Calculated properties

## Ta4Nb3V (P4/mmm, No. 123)
DFT (r2SCAN) results
electronic DOS at the Fermi energy: 1.19 per eV per atom